Simulation summary

crystal  symmetry  system  theory  remark  heat of formation [eV/atom]
Nb2V2PdIn  Cmmm  1 + 1 superlattice  BEEF-vdW  doubtful: it includes the strain energy of another functional's geometry  -0.06